Q: What does r2SCAN+rVV10 give for Cs4Y3NpSe8 (R-3m)?
A: The distance between the nearest yttrium and selenium atoms is 2.89 angstrom, the distance between the nearest neptunium and selenium atoms is 2.95 angstrom and the distance between the nearest cesium and selenium atoms is 3.54 angstrom.